Computed values

Within r²SCAN+rVV10 with HSE06 band edges, P on S's site in CdS [P63mc] (site 2b at 1/3 2/3 0.96, in the growth that favours it most) is found to have a defect formation energy E^f for a mid-gap Fermi level of 1.19 eV.
Within r²SCAN with HSE06 band edges, the V_{Cd} defect in wurtz-stannite Li2CdSiS4 (in the growth that favours it most) (remark: further charges may be stable) is found to have a defect formation energy E^f for a mid-gap Fermi level of 1.30 eV.
Within r²SCAN with HSE06 band edges, the Mg_{Cu} defect in Ca2CuZn2P3 [P6_3/mmc] (in the growth that favours it most) is found to have a defect formation energy E^f for a mid-gap Fermi level of 1.62 eV.
The As_{Si} defect in MgHgSi2P4 [I-4] (site 2d at 0 0.5 0.75, in the growth that favours it most) was studied in r²SCAN with HSE06 band edges, where its defect formation energy E^f for a mid-gap Fermi level equals 1.28 eV.
Within r²SCAN+rVV10 with HSE06 band edges, Tm on In's site in InGa2As3 [Cc] (in the growth that favours it most) is found to have a defect formation energy E^f for a mid-gap Fermi level of 2.06 eV.
Within r²SCAN with HSE06 band edges, N on O's site in Sr2YTaO6 [P21/c] (site 4e at 0.35 0.23 0.04, in the growth that favours it most) (remark: further charges may be stable) is found to have a defect formation energy E^f for a mid-gap Fermi level of 1.56 eV.
Interstitial Li in MgCN2 [R-3m] (in the growth that favours it most) was studied in r²SCAN with HSE06 band edges (remark: further charges may be stable), where its defect formation energy E^f for a mid-gap Fermi level equals 1.31 eV.
Within r²SCAN with HSE06 band edges, the O_{N} defect in calcium thiocyanate (Ca(SCN)2) [C2/c] (in equilibrium with the phases into which the crystal would decompose) is found to have a defect formation energy E^f for a mid-gap Fermi level of 1.52 eV.
The F_{O} defect in CsAgO [I4/mmm] (in the growth that favours it most) was studied in r²SCAN+rVV10 with HSE06 band edges, where its defect formation energy E^f for a mid-gap Fermi level equals 2.21 eV.
Within r²SCAN+rVV10 with HSE06 band edges, Cl on Se's site in delta-GaSe [P63mc] (site 2a at 0 0 0.36, in the growth that favours it most) is found to have a defect formation energy E^f for a mid-gap Fermi level of 1.19 eV.
Within r²SCAN with HSE06 band edges, the V_{Ca} defect in calcium dodecahydro-closo-dodecaborate (CaB12H12) [C2/c] (in equilibrium with the phases into which the crystal would decompose) (remark: further charges may be stable) is found to have a defect formation energy E^f for a mid-gap Fermi level of 3.29 eV.
Within r²SCAN with HSE06 band edges, the Tb_{Ca} defect in CaTi2O5 [Pbam] (in the growth that favours it most) (remark: further charges may be stable) is found to have a defect formation energy E^f for a mid-gap Fermi level of -1.93 eV.